Calculated properties

Compound & Symmetry & Method & Result \\
\hline
defect chalcopyrite MgGa$_2$Se$_4$ & - & PBEsol & unit cell volume (14 atoms) 349.3 Å³; volume per atom 24.95 Å³ \\
monoclinic barium rhodium silicide (BaRh$_2$Si$_9$) & C2/c & r2SCAN & volume of the conventional unit cell (48 atoms) 832.3 Å³ \\
tetragonal cesium iridium germanide (CsIr$_2$Ge$_2$) & I4/mmm & r2SCAN & cell volume (Z = 2) 250.2 Å³; volume per atom 25.02 Å³ \\
cubic AuAt & F-43m & r2SCAN+rVV10 & conventional cell volume 286.5 Å³; number of atoms in the cell 8 \\
tetragonal palladium gallium silicide (Pd$_2$GaSi) & P4/mmm & PBEsol & cell volume 56.33 Å³; number of formula units Z 1 \\
trigonal ordered Hf$_{0.5}$Zr$_{0.5}$S$_2$ & P-3m1 & MACE-MPA-0+D3(BJ) (machine-learned potential) & cell volume V 131.0 Å³; number of atoms in the cell 6 \\
Sr2Ca3Pd2 & P-1 & PBEsol & cell volume 217.3 Å³; number of formula units Z 1 \\
trigonal indium gallium aluminum phosphide (InGa$_2$Al$_3$P$_6$) & P3m1 & HISS+SOC & unit cell volume 251.9 Å³; number of formula units Z 1; volume per atom 20.99 Å³ \\
tetragonal tantalum germanide (Ta$_2$Ge) & I4/mcm & vdW-DF-C09 & volume of the conventional unit cell (12 atoms) 199.8 Å³ \\
triclinic C$_{17}$Fe$_5$NiO$_{16}$ & P-1 & rVV10 & unit-cell volume 1124 Å³; number of atoms in the cell 78 \\
tetragonal intermetallic FeMn$_3$Al$_2$ & P4/mmm & r2SCAN & volume of the unit cell (6 atoms) 80.62 Å³; volume per atom 13.44 Å³ \\
Ge4Te2SeS & Fmm2 & r2SCAN+rVV10 & unit cell volume 790.4 Å³; number of formula units Z 4 \\
orthorhombic scandium palladium boride (ScPd$_{12}$B$_6$) & Cmc2$_1$ & r2SCAN & cell volume 999.4 Å³; number of formula units Z 4; volume per atom 13.15 Å³ \\
WN & P63/mmc & PBEsol & conventional cell volume 39.73 Å³; number of formula units Z 2 \\
PbTiO3 & Cmcm & HSE06 & cell volume V (Z = 16) 984.0 Å³ \\
L21 Co$_2$MnGa & - & RPBE & unit-cell volume (16 atoms) 193.3 Å³ \\
orthorhombic cesium lutetium selenide (CsLu$_7$Se$_{11}$) & Cmce & LDA & unit cell volume 4022 Å³; number of formula units Z 8 \\
hexagonal Ge$_3$Sn$_3$N$_8$ & P-6 & PBE & unit cell volume 206.0 Å³; number of formula units Z 1; volume per atom 14.71 Å³ \\
monoclinic Fr$_2$Rb$_2$Cu$_3$AgTe$_4$ & Cm & r2SCAN+rVV10 & cell volume V 793.0 Å³; number of formula units Z 2 \\
Sc6As2PSe3 & C2/m & BEEF-vdW & volume of the conventional unit cell (Z = 2) 488.8 Å³ \\
orthorhombic silver nickel lead oxide (AgNiPbO$_4$) & Imma & PBE+U & unit cell volume (28 atoms) 377.2 Å³ \\
tetragonal cobalt aluminum germanide (Co$_5$Al$_4$Ge) & P4/mmm & PBEsol & unit cell volume (10 atoms) 113.6 Å³ \\
triclinic ordered Tl$_2$Te$_{0.5}$Se$_{2.5}$ & P-1 & r2SCAN+rVV10 & conventional cell volume 594.0 Å³; number of atoms in the cell 20 \\
orthorhombic intermetallic Ti$_5$Mo$_3$ & Cmmm & SevenNet-0 (machine-learned potential) & volume of the conventional unit cell (16 atoms) 259.7 Å³ \\